- Ni14CuAs (Amm2): DFT-r2SCAN field gradient Vzz (Cu) 4.19 ×10²¹ V/m², field gradient's asymmetry (Cu) 0.49, quadrupole coupling size (Cu) 22.3 MHz, highest NQR line (Cu) 11.6 MHz, field gradient Vzz (As) 2.48 ×10²¹ V/m², field gradient's asymmetry (As) 0.21
- β-gallium oxide (C2/m, monoclinic), Zr(Ga)-S(O): PBE0 binding energy (positive if they attract) (S_O(+2) + Zr_Ga(+1) → S_O–Zr_Ga(+3)) -1.09 eV, binding energy (positive if they attract) (S_O(0) + Zr_Ga(+1) → S_O–Zr_Ga(+1)) -0.57 eV
- LaNb2Ga4 (I4/mmm, tetragonal): DFT-r2SCAN resistivity times mean free path along worst axis 24.2 ×10⁻¹⁶ Ω m²
- C12H20N2O6 (P-1, triclinic): r2SCAN+rVV10 electron density of states mass 3.5 m_e, effective density of conduction states at 300 K 1.6e+20 per cm³, distance to the next conduction band 0.19 eV, hole mass 5.5 m_e, hole density of states mass 9.6 m_e, effective density of valence states at 300 K 7.5e+20 per cm³
- CuClI (P-1), (100) surface, 8.1 Å film: DFT-r2SCAN calculated band gap 0.00 eV
- Sr2ZnWO6 (P21/c): DFT-r2SCAN energy above hull 0.0 meV/atom, cohesive energy 5.72 eV/atom, density 6.92 g/cm³, formation energy with spin-orbit coupling -2.703 eV/atom
- CaSn(SO4)3 (R3c): DFT-r2SCAN refractive indices for light polarised (across c) 1.547, refractive indices for light polarised (along c) 1.548
- Sr2PbI6 (C2/m, monoclinic): r2SCAN+rVV10 hole density of states mass 2.3 m_e, effective density of valence states at 300 K 8.7e+19 per cm³, distance to the next valence band 0.32 eV
- La3AsTe2 (P-3m1, trigonal): r2SCAN+rVV10 states at Fermi level with spin-orbit coupling 0.50 per eV per atom
- TiNi4Al5 (P4/mmm, tetragonal): DFT-r2SCAN bulk modulus 161 GPa
- SbAsS3 (Pnma): HSE06+D3 volume 22.1 Å³/atom
- Sr2ZnIn4Ga3 (P-4m2): DFT-r2SCAN resistivity times mean free path along worst axis 61.1 ×10⁻¹⁶ Ω m²
- AgCuGa2O4 (P-6m2, hexagonal), F(O), 2g (0, 0, 0.18), in the defect's most favourable growth limit: r2SCAN with HSE06 band edges formation energy with Fermi level at valence band top (charge +1) 0.25 eV, formation energy with Fermi level at valence band top (charge 0) 1.83 eV
- Y2SnSe (I41/amd, tetragonal): Boltzmann equation in r2SCAN+rVV10 (remark: without scattering by electrons; metallic, and in good metals electrons carry most of the heat; the lattice part leaves out scattering by electrons, so may be too high) ratio of the best direction's lattice thermal conductivity to the worst's at 300 K by the Boltzmann equation in r2SCAN 1.57, lattice thermal conductivity in its worst direction at 300 K by the Boltzmann equation in r2SCAN 9.94 W/(m K), mean lattice thermal conductivity in r2SCAN with dispersion forces at 300 K 13.69 W/(m K)
- TiMnFePt (Pmmm, orthorhombic), +2.4% strain along [001], no Poisson relaxation: DFT-r2SCAN (remark: doubtful) density of states within about 0.2 eV of the Fermi level 0.564 states/eV per atom, mean Fermi velocity 3.042 10⁵ m/s, spin polarisation near the Fermi level -72.93 %, largest spin moment on one atom 3.688 μB, energy relative to the unstrained cell 5.791 meV/atom, uniaxial stress, positive in tension 5.376 GPa
- KSb4F13 (I-4), (100) surface, ending in F over Sb, F, F, F, F and F, from the bulk band edges: DFT-HSE06 surface electron affinity 2.15 eV
- SrCa4(PO4)3F (P63): DFT-r2SCAN bulk modulus 93 GPa
- Sc3Pd5Zn (P63/mcm, hexagonal): DFT-r2SCAN wavelength (dip in reflectance) 480 nm, reflectance (dip in reflectance) 40 %
- CaRuPd2Ga4 (R-3m, rhombohedral): DFT-r2SCAN unscreened plasma energy of free electrons 4.18 eV, least unscreened plasma energy over polarisations 2.12 eV, lowest plasmon 14.47 eV, sunlight absorbed by an opaque piece 46 %, daylight through a 10 nm film 29 %, width of hyperbolic range 0.00 eV
- LiVOF4 (P21/c): DFT-r2SCAN quadrupole coupling size (V) 2.34 MHz, highest NQR line (V) 0.474 MHz, field gradient Vzz (O) 1.11 ×10²¹ V/m², field gradient's asymmetry (O) 0.84, quadrupole coupling size (O) 0.686 MHz, highest NQR line (O) 0.186 MHz
- Mg5In6Sn (Immm, orthorhombic), (011) surface, terminated by Sn over In and, on the other side, terminated by In over Mg and In: DFT-r2SCAN mean surface energy 0.58 J/m², mean tensile surface stress averaged over directions 1.2 N/m
- magnesium ferrite (MgFe2O4) (Imma, orthorhombic), (001) surface, terminated by a half-occupied layer of Fe2O4 over Fe: r2SCAN+U surface energy 1.39 J/m2
- MgTi4AlN2 (P-6m2): DFT-r2SCAN quadrupole coupling size (Al) 15.1 MHz, highest NQR line (Al) 4.52 MHz, field gradient Vzz (N) 0.08 ×10²¹ V/m², field gradient's asymmetry (N) 0.00, quadrupole coupling size (N) 0.040 MHz, highest NQR line (N) 0.030 MHz
- UMnGa5 (P4/mmm, tetragonal): DFT-r2SCAN states at the Fermi level per eV per atom of its element (U 6d) 0.30, states at the Fermi level per eV per atom of its element (U 5f) 0.71, states at the Fermi level per eV per atom of its element (Mn 3d) 0.52, states at the Fermi level per eV per atom of its element (Ga 4s) 0.028, states at the Fermi level per eV per atom of its element (Ga 4p) 0.21